Calculated properties

PBE predicts that Ni (space group No. 229) has a cell volume (2 atoms) of 21.92 Å³. r2SCAN gives Hf5TlPbB8 (space group No. 156) a cell volume of 192.6 Å³, a number of formula units Z of 1 and a volume per atom of 12.84 Å³. r2SCAN predicts that SrNiCuAu (space group No. 6) has a cell volume (Z = 2) of 167.3 Å³. PBE gives K2NiF4-type Ba2RuO4 (space group No. 139) a cell volume of 221.4 Å³, a number of atoms in the cell of 14 and a volume per atom of 15.81 Å³. vdW-DF2 predicts that Bi2OSe2 (space group No. 36) has a cell volume of 558.9 Å³ and a number of atoms in the cell of 20. PBEsol predicts that Sr4Al2InPbBi8 (space group No. 25) has a cell volume (Z = 1) of 469.3 Å³. HSE12s gives TiWVC3 (space group No. 156) a cell volume of 57.17 Å³ and a number of formula units Z of 1. r2SCAN predicts that ZnPtNi2N (space group No. 123) has a cell volume of 56.48 Å³ and a number of atoms in the cell of 5. PBE gives cubic BaSnO3 (space group No. 221) a cell volume (5 atoms) of 74.24 Å³. PBEsol predicts that Pd6AuAg (space group P4/mmm) has a cell volume (Z = 1) of 120.5 Å³. PBEsol+D3(BJ) predicts that NaZnAs (space group P-6m2) has a cell volume (3 atoms) of 63.27 Å³. rev-vdW-DF2 gives Sn2Ge2Se3Te (space group No. 6) a cell volume of 216.0 Å³ and a number of formula units Z of 1. r2SCAN+D4 predicts that YBi3O4Cl4 (space group No. 25) has a cell volume of 221.5 Å³ and a number of formula units Z of 1. GFN1-xTB (tight binding) gives AgI3 (space group R-3m) a cell volume (hexagonal axes) of 459.7 Å³ and a number of formula units Z of 3. HSE06 gives Pb5S2Te3 (space group No. 12) a cell volume of 622.8 Å³ and a number of atoms in the cell of 20. r2SCAN-L gives Hg2Be2SeTe3 (space group No. 156) a cell volume of 221.0 Å³ and a number of atoms in the cell of 8. PBE predicts that Sr2NiWO6 (space group No. 87) has a cell volume of 250.0 Å³ and a number of formula units Z of 2. r2SCAN+rVV10 gives Pb2(CO3)Br2 (space group P4/mbm) a cell volume (Z = 4) of 625.6 Å³. r2SCAN gives CaAl2Si2 (space group No. 164) a cell volume of 105.3 Å³ and a number of atoms in the cell of 5. r2SCAN gives Cd3SSe2 (space group No. 156) a cell volume (Z = 2) of 332.6 Å³. PBEsol gives Zr3Hf (space group No. 221) a cell volume of 88.25 Å³, a number of atoms in the cell of 4 and a volume per atom of 22.06 Å³. r2SCAN predicts that Al2SiO5 (space group No. 63) has a cell volume of 294.4 Å³, a number of atoms in the cell of 32 and a volume per atom of 9.200 Å³. HSE06 predicts that CdGe4Te5 (space group I4/mmm) has a cell volume of 535.0 Å³, a number of formula units Z of 2 and a volume per atom of 26.75 Å³. r2SCAN+D3(BJ) predicts that 3R-NbS2 (space group No. 160) has a cell volume (hexagonal axes) of 174.9 Å³ and a number of formula units Z of 3.